Computed values

| formula | space group | functional | result |
|---|---|---|---|
| RhIr4 | I4/m, no. 87 | r2SCAN meta-GGA | Rh-4d N(E_F) per eV per Rh atom 1.08; Ir-5d N(E_F) per eV per Ir atom 0.91 |
| CaYNi2As2 | P-3m1, no. 164 | r2SCAN meta-GGA | Ca-3d N(E_F) per eV per Ca atom 0.094; Y-4d N(E_F) per eV per Y atom 0.20; Ni-3d N(E_F) per eV per Ni atom 0.41; As-4s N(E_F) per eV per As atom 0.009; As-4p N(E_F) per eV per As atom 0.21 |